rhombohedral AlGaSb$_2$ [R3m]; r2SCAN+rVV10; high-frequency edge of the phonon DOS 335 1/cm; highest LO phonon frequency at Γ 332 1/cm; centroid of the phonon DOS 174 1/cm; Debye temperature from the mean phonon frequency 333 K; largest gap in the vibrational density of states (VDOS) 76 1/cm; ZPE 32.3 meV per atom
amorphous Si–N (42.9 at.% Si and 57.1 at.% N), $\mathrm{Ni_{i}}$, mean over sites; hybrid DFT (HSE06) (remark: this method missed its lab check in oxides; a learned potential made the glass; only 2 of 6 sites gave a value); +1 → 0 charge transition level above the valence band top, atoms fixed in the relaxed structure of charge state +1 3.76 eV; E$_{CBM}$ − ε$_{vert}$(+1→0) 0.53 eV
monoclinic Rb$_2$OHBr [P2$_1$/m], $\mathrm{H_{i}}$; r2SCAN+rVV10 with HSE06 band edges; N$_{unpaired}$ (q = +1) 0.00; N$_{unpaired}$ (q = 0) 1; N$_{unpaired}$ (q = -1) 0.00
monoclinic Au$_3$P$_{11}$ [Cm]; DFT (r2SCAN) (remark: without LO-TO splitting); highest Γ-point phonon frequency 478 1/cm
Pt$_2$Ge$_3$ (100) (Pnma)/CdS (10$\bar{1}$0) (P6$_3$mc); r2SCAN+rVV10; smallest cross-interface atomic separation 2.36 angstrom
amorphous Ga$_2$O$_3$-In$_2$O$_3$-SiO$_2$-ZnO (20.4 mol% Ga$_2$O$_3$, 20.4 mol% In$_2$O$_3$ and 18.3 mol% ZnO, balance SiO$_2$); r2SCAN+rVV10 (remark: a learned potential made the glass); mean Z*_Ga 2.91 e; mean Z*_In 3.21 e; mean Z*_O -1.89 e; mean Z*_Si 3.28 e; mean Z*_Zn 2.13 e
tetragonal InAgSiSe$_4$ [I$\bar{4}$]; r2SCAN+rVV10; Se c-axis RMS displacement at 298 K 0.138 angstrom; root mean square atomic displacement (Se, ⊥ c, 298 K) 0.124 angstrom
La3Ni2Rh2Ge4 [Immm]; DFT (r2SCAN); ħω_p 3.47 eV; RMS Fermi velocity 3.82 ×10⁵ m/s; product of resistivity and mean free path 16.4 ×10⁻¹⁶ Ω m²; smallest principal plasma frequency 2.23 eV; highest plasma frequency ω$_p$ in any direction 4.00 eV; best-axis ρλ 12.5 ×10⁻¹⁶ Ω m²
cubic BeRh$_2$Ti [Fm$\bar{3}$m]; DFT (r2SCAN); cell volume per atom 12.7 A^3/atom
monoclinic C$_{14}$H$_{16}$B$_2$FeO$_4$ [C2/m]; r2SCAN+rVV10; number of 3d electrons per iron atom in filled states 6.7; occupied Fe 3d band centre relative to the VBM -0.58 eV; number of 1s electrons per hydrogen atom in filled states 0.7; occupied H 1s band centre relative to the VBM -6.62 eV; number of 2p electrons per boron atom in filled states 1.3; occupied B 2p band centre relative to the VBM -5.78 eV
amorphous Ge$_{35}$Se$_{30}$Te$_{35}$; r2SCAN+rVV10 (remark: a learned potential made the glass); mass density ρ$_m$ 4.93 g/cm3
cubic Ga$_3$InN$_4$ [P$\bar{4}$3m], $\mathrm{N_{In}}$, in equilibrium with the phases into which the crystal would decompose; r2SCAN with HSE06 band edges (remark: further charges may be stable); formation energy at the VBM for charge state +2 4.67 eV; formation energy at the VBM for charge state +1 5.33 eV; formation energy at the VBM for charge state 0 7.39 eV
BaSr2O3 [Immm], O vacancy, site 2d at 0.5 0 0.5; r2SCAN with HSE06 band edges (remark: further charges may be stable); (+1/+2) level relative to the valence band maximum 2.11 eV; (+1/+2) level's depth below the conduction band minimum 1.81 eV
monoclinic Pt$_3$Rh$_3$V$_2$ [Pm]; DFT (r2SCAN); Fermi-level density of states g(E$_F$) in the presence of SOC 0.82 per eV per atom; cohesive energy with SOC 5.54 eV per atom
RbVCl3 [P63/mmc]; hybrid DFT (HSE06); theoretical minimum direct energy gap 4.41 eV
BaAlTaO5 [C2/c]; DFT (r2SCAN); electron effective mass 1.80 m_e